Computed values

| Compound | Space group | Theory | Computed electronic band gap [eV] |
|---|---|---|---|
| MoZnPoO6 | P21212 | r²SCAN+rVV10 | 3.05 |
| ZnCuAgSiTe4 | I-4 | SCAN+rVV10 | 0.36 |